First-principles data

- tetragonal Ca$_4$As$_2$O (001)/hexagonal MgTe (10$\bar{1}$0) junction: r²SCAN+rVV10 with HSE06 band edges valence band discontinuity ΔE$_v$ (positive if higher in Ca$_4$As$_2$O) 1.03 eV, conduction band discontinuity ΔE$_c$ (positive if higher in Ca$_4$As$_2$O) -0.22 eV
- cubic MnS (100)/tetragonal TeO$_2$ (100) junction: r²SCAN+rVV10 with HSE06 band edges valence band discontinuity ΔE$_v$ (positive if higher in MnS) 1.90 eV, conduction band discontinuity ΔE$_c$ (positive if higher in MnS) 0.592 eV